First-principles data

[r2SCAN with HSE06 band edges] Be1 Cd1 Ge2 P4 in No. 82, V_Cd defect, in the growth limit that most favours this defect (remark: further charges may be stable): formation energy with Fermi level at valence band top (charge +1) = 1.69 eV, formation energy with Fermi level at valence band top (charge 0) = 2.22 eV, formation energy with Fermi level at valence band top (charge -2) = 3.50 eV